La4Cu6MnS10 (P-1) by r2SCAN meta-GGA → constant-volume specific heat capacity at 298 K 0.373 kJ/(kg K)
Eu(CH3ON)2(HCO2)3 (C2) by r2SCAN meta-GGA → constant-volume specific heat capacity at 298 K 0.806 kJ/(kg K)
IrCrF6 (R-3) by r²SCAN+U → constant-volume specific heat capacity at 298 K 0.442 kJ/(kg K)
V2TiO6 (Cm) by r²SCAN+U → constant-volume specific heat capacity at 298 K 0.661 kJ/(kg K)